Simulation summary

| Formula | Space group | Functional | Result |
|---|---|---|---|
| orthorhombic C4MoNb2Ta | Pmm2 | PET-OMat-S (machine-learned potential) | unit cell volume (8 atoms) 89.27 Å³; volume per atom 11.16 Å³ |
| rhombohedral Ba3Dy4O9 | R32 | HSE06 | unit cell volume (hexagonal axes) 815.5 Å³; number of atoms in the cell 48 |
| monoclinic Gd5N6Y | C2/m | r²SCAN | unit cell volume 366.5 Å³; number of atoms in the cell 24 |
| monoclinic IPo5Te4 | C2/m | r2SCAN+rVV10 | unit cell volume 723.4 Å³; number of atoms in the cell 20 |
| hexagonal AgBPt3 | P-62m | LDA | unit cell volume (Z = 3) 205.2 Å³ |
| cubic KMgSb | F-43m | r²SCAN | unit cell volume (Z = 4) 403.0 Å³ |
| orthorhombic CuFePd3 | Cmcm | PBEsol | unit cell volume (Z = 4) 269.0 Å³ |
| cubic BiRhS | P213 | r²SCAN | unit cell volume (Z = 4) 236.3 Å³ |
| trigonal CuNiPt | P3m1 | PBEsol | unit cell volume 37.73 Å³; number of atoms in the cell 3 |
| orthorhombic Si4Th3 | Immm | r²SCAN | unit cell volume (Z = 2) 317.1 Å³ |
| monoclinic S4Se2TeZn7 | Cm | Stillinger-Weber (force field) | unit cell volume 618.6 Å³; number of atoms in the cell 28; volume per atom 22.09 Å³ |
| monoclinic Al4Cu4O32S7Te | Cm | r2SCANh | unit cell volume (96 atoms) 1228 Å³; volume per atom 12.79 Å³ |